According to DFT (PBEsol), AgSn2 (Fm-3m) (+0.8% biaxial strain in the (111) plane) has a wavenumber of the lowest-lying optical phonon at the Brillouin zone centre (negative if imaginary) of 93.05 cm^-1.

At the optPBE-vdW level, SnTe (R-3m, no. 166) (+1.5% (0001) biaxial strain) shows a wavenumber of the lowest-lying optical phonon at the Brillouin zone centre (negative if imaginary) of 40.77 cm^-1.

At the DFT (PBEsol) level, SnGeO4 (I-4m2, no. 119) (-1% (001) biaxial strain) shows a wavenumber of the lowest-lying optical phonon at the Brillouin zone centre (negative if imaginary) of 153.5 cm^-1, an isotropic average of the lattice thermal conductivity tensor at 300 K of 10.95 W m⁻¹ K⁻¹, a lattice thermal conductivity perpendicular to the c axis at 300 K of 11.61 W m⁻¹ K⁻¹, a lattice thermal conductivity parallel to c (300 K) of 9.634 W m⁻¹ K⁻¹ and an orientation-averaged phonon thermal conductivity at 300 K for isotopically pure material of 11.08 W m⁻¹ K⁻¹.

According to DFT (PBEsol), Zr2P2O (C2/m, no. 12) has a wavenumber of the lowest-lying optical phonon at the Brillouin zone centre (negative if imaginary) of 103.4 cm^-1.